- BaAgI2Br [C2]: hybrid DFT (HSE06) (remark: doubtful: it includes the strain energy of another functional's geometry) mixing energy relative to BaAgI3 and BaAgBr3 in the C2/m structure 10.72 meV atom⁻¹